{"compound": "La3Co7Pt2", "space_group": "R-3m", "method": "r2SCAN meta-GGA", "orbital-resolved DOS at E_F for La 5d (eV⁻¹ per La atom)": 0.24, "orbital-resolved DOS at E_F for La 4f (eV⁻¹ per La atom)": 0.042, "orbital-resolved DOS at E_F for Co 3d (eV⁻¹ per Co atom)": 0.32, "orbital-resolved DOS at E_F for Pt 5d (eV⁻¹ per Pt atom)": 0.096}